Simulation summary

Zn vacancy diffusion in gahnite (zinc aluminate) (ion charge: 2, path: the easiest) was studied in r2SCAN on a learned potential's paths, where its migration barrier E$_m$ equals 0.74 eV.

Within r2SCAN, Al1 Ca2 Sn1 [P2$_1$/m, No. 11] is found to have an orbital-resolved DOS at E$_F$ for Ca 3d (eV⁻¹ per Ca atom) of 0.32, an orbital-resolved DOS at E$_F$ for Al 3p (eV⁻¹ per Al atom) of 0.57, an orbital-resolved DOS at E$_F$ for Sn 5s (eV⁻¹ per Sn atom) of 0.006 and an orbital-resolved DOS at E$_F$ for Sn 5p (eV⁻¹ per Sn atom) of 0.26.